Simulation summary

HSE06 hybrid DFT predicts that a cobalt atom occupying a silicon lattice site in 6H-silicon carbide in P6_3mc (site 2b at 1/3 2/3 0.17) has an emission width at 300 K (electron capture at charge 0) of 0.45 eV.
r²SCAN shifted to the HSE06 gap gives Cs3(SeO4)2 in C2 a refractive index at 589 nm (at 4° from a) of 1.69, a refractive index at 589 nm (along b) of 1.73 and a refractive index at 589 nm (nearly perpendicular to the ab plane) of 3.64.
PBEsol+DMFT at 600 K with U = 5.7 eV gives LaTi15O24 in R-3 (u: 5.7, double counting: following, bands: pbesol, kelvin: 600) a magnetic ions' share of the states at the poorer edge of the gap by DMFT, taken as 0 if there is no gap or a wide band sets it of 89 %.
r2SCAN meta-GGA gives Y6Al2N in Fm-3m a reflectance (450 nm) of 54 %, a reflectance (550 nm) of 50 %, a reflectance (633 nm) of 59 % and a reflectance (650 nm) of 58 %.